When braunite (Mn$_{7}$SiO$_{12}$) is calculated with r2SCAN+U, the volume of the conventional unit cell is 1682 Å³ and the number of atoms in the cell is 160.